First-principles data

Within r2SCAN, CaSrN$_{2}$ (C2/m) (at 300 K) is found to have a cubic forces at classical thermal displacements percent of harmonic of 19 and a four phonon percent of heat carrying phonons scattering of 5.

Within r2SCAN, AgPdZrMg (F-43m) is found to have a states at the Fermi level of 0.73 per eV per atom.